First-principles data

TM gives Sc2PtAg (P4/mmm) a formation energy from the elements of -0.69 eV/atom. PET-MAD-S 1.6+D3(BJ) (machine-learned potential) gives monoclinic HfRuIBr₅ (Cm) a formation energy from the elements of -1.28 eV/atom. DFT (PBEsol) predicts that rhombohedral Ca₂Pd₃Ag (R3̄m) has a formation energy from the elements of -0.60 eV/atom. SevenNet-l3i5 (machine-learned potential) predicts that monoclinic SrGaTaS₅ (C2/c) has a formation energy from the elements of -1.11 eV/atom. DFT (r2SCAN) gives HoMn2Al2C (P4/mmm) a formation energy from the elements of -0.29 eV/atom. DFT (PBEsol) gives orthorhombic Rb₂CuAuIBr₅ (Fmm2) a formation energy from the elements of -0.99 eV/atom. DFT (r2SCAN) gives tetragonal Y₅SnS₄ (I4/m) a formation energy from the elements of -1.96 eV/atom. DFT (r2SCAN) predicts that orthorhombic Mn₃AlB₄ (Pmmm) has a formation energy from the elements of -0.39 eV/atom. r2SCAN+rVV10 predicts that YCrNbO7 (P-1) (no spin) has a formation energy from the elements of -2.77 eV/atom. DFT (PBEsol) gives cubic Sc₂Ge₂O₇ (Fd3̄m) a formation energy from the elements of -2.65 eV/atom. DFT (r2SCAN) gives Na3B7O12 (P-1) a formation energy from the elements of -2.55 eV/atom. DFT (r2SCAN) gives tetragonal HfMn₄Pt₁₅ (P4/mmm) a formation energy from the elements of -0.64 eV/atom.